DFT results

## half-Heusler ScNiSb
DFT (PBEsol) results
cell volume V: 220.0 Å³
number of atoms in the cell: 12

## ZrSeS (Pnma)
r2SCAN+D3 results
volume of the conventional unit cell: 297.0 Å³
number of formula units Z: 4

## Fe3Ni (P4/mmm)
r2SCAN meta-GGA results
conventional cell volume (Z = 1): 46.32 Å³

## cubic Sc2Ni6B (Fm-3m)
DFT (PBEsol) results
unit cell volume (36 atoms): 419.0 Å³
volume per atom: 11.64 Å³

## orthorhombic Pb5SSe4 (Immm)
HSE06 hybrid DFT results
conventional cell volume: 575.1 Å³
number of formula units Z: 2

## stannite Cu2CdSnS4 (I-42m)
DFT (PBEsol) results
conventional cell volume: 332.0 Å³
number of formula units Z: 2

## trigonal MgZn2O3 (P3m1)
DFT (PBE) results
unit-cell volume (Z = 1): 74.18 Å³

## orthorhombic calcium metagermanate perovskite
optB88-vdW results
unit cell volume: 213.2 Å³
number of formula units Z: 4
volume per atom: 10.66 Å³

## tetragonal YPt2InSb (P4/nmm)
DFT (PBEsol) results
unit-cell volume: 220.0 Å³
number of atoms in the cell: 10

## rhombohedral sodium tantalum oxide (R3c)
DFT (PBEsol) results
cell volume (hexagonal axes): 356.6 Å³
number of formula units Z: 6

## monoclinic CrTa4VB6 (P2/m)
HSE06 hybrid DFT results
unit-cell volume: 132.2 Å³
number of formula units Z: 1

## C15 ScAl2 (Fd-3m)
PET-OMat-S (machine-learned potential) results
conventional cell volume: 436.9 Å³
number of atoms in the cell: 24

## hexagonal Hf4ZnGaC2 (P-6m2)
rVV10 results
volume of the conventional unit cell (Z = 1): 133.5 Å³
volume per atom: 16.69 Å³

## orthorhombic CaAuZn2Ga (Fmm2)
DFT (PBEsol) results
unit cell volume (Z = 4): 381.3 Å³
volume per atom: 19.06 Å³

## tetragonal Ca4Zn (I4/mmm)
DFT (PBEsol) results
unit cell volume (Z = 2): 335.0 Å³

## Cs2NaGaF6 (Fm-3m)
vdW-DF-cx results
cell volume V (Z = 4): 647.9 Å³

## orthorhombic TaAlRu (Pmma)
DFT (PBEsol) results
cell volume: 366.4 Å³
number of formula units Z: 8

## Sc2AgGa9 (P4/mmm)
r2SCAN meta-GGA results
unit cell volume: 205.6 Å³
number of formula units Z: 1

## monoclinic AlIn2Ga5As7Sb (Pm)
MACE-MPA-0+D3(BJ) (machine-learned potential) results
unit cell volume (16 atoms): 398.4 Å³

## tetragonal titania (P4_2/nmc)
DFT (PBE) results
unit cell volume (Z = 2): 61.05 Å³

## cubic K2SnH6 (Fm-3m)
DFT-LDA results
unit cell volume (Z = 4): 490.3 Å³

## rhombohedral zirconium(IV) selenide (R-3m)
rev-vdW-DF2 results
cell volume (hexagonal axes): 233.8 Å³
number of formula units Z: 3

## rhombohedral Ni2MnTaO6 (R3)
SevenNet-l3i5 (machine-learned potential) results
volume of the unit cell (hexagonal axes): 325.4 Å³
number of atoms in the cell: 30

## tetragonal Pt5Zn4Ga (P4/mmm)
r2SCAN meta-GGA results
unit cell volume (10 atoms): 142.6 Å³